Simulation summary

[PET-MAD-S 1.6 (machine-learned potential)] Ba6SeSTe4 (C2/m): cell volume (24 atoms) = 969.2 Å³
[PET-MAD-S 1.6 (machine-learned potential)] AlCuIr (C2/m): conventional cell volume (12 atoms) = 158.6 Å³
[MACE-MPA-0 (machine-learned potential)] WTiSi4 (F222): conventional cell volume (24 atoms) = 328.2 Å³
[DFT-HSE06] InV3 (P6_3/mmc): unit-cell volume = 122.7 Å³, number of formula units Z = 2, volume per atom = 15.34 Å³
[PET-OMAD-S (machine-learned potential)] Ta2NbIr (Fm-3m): unit cell volume = 263.3 Å³, number of atoms in the cell = 16
[DFT-r2SCAN] half-Heusler ZrIrAs (F-43m): unit cell volume (Z = 4) = 229.6 Å³
[DFT-r2SCAN] PbRaTeO6 (P312): conventional cell volume (9 atoms) = 155.8 Å³
[PBE+D3(BJ)] W4SeS7 (Cm): volume of the conventional unit cell = 425.4 Å³, number of formula units Z = 2
[PET-MAD-S 1.6+D3(BJ) (machine-learned potential)] ordered In0.2Ga0.8Sb0.6P0.4 (Imm2): unit cell volume = 516.3 Å³, number of atoms in the cell = 20, volume per atom = 25.81 Å³
[DFT-HSE06] NiIr2Si2 (P-3m1): unit cell volume = 66.45 Å³, number of formula units Z = 1, volume per atom = 13.29 Å³
[PET-MAD-S 1.6+D3(BJ) (machine-learned potential)] Al3InP4 (R3m): unit cell volume (hexagonal axes) = 515.1 Å³, number of formula units Z = 3
[DFT-r2SCAN] ThZnN2 (Pnma): unit cell volume = 219.8 Å³, number of formula units Z = 4
[DFT-r2SCAN] RhAlF6 (Imma): cell volume V = 495.0 Å³, number of atoms in the cell = 32, volume per atom = 15.47 Å³
[r2SCAN+D4] ordered Sr1.5Ca0.5Ga (P4/mmm): cell volume V = 210.8 Å³, number of atoms in the cell = 6
[DFT-PBEsol] Pd2Ge (I4/mmm): unit cell volume = 96.82 Å³, number of formula units Z = 2
[PET-OMat-S+D3(BJ) (machine-learned potential)] HfK2Cl2I4 (C2/m): unit cell volume = 641.6 Å³, number of formula units Z = 2